First-principles data

1. Ba2NiRuGa6 [R-3m]: DFT-r2SCAN conventional cell volume (hexagonal axes) 643.5 Å³, number of formula units Z 3
2. Y₅Al₃ [I4/mcm, #140]: DFT-r2SCAN unit-cell volume (32 atoms) 872.0 Å³, volume per atom 27.25 Å³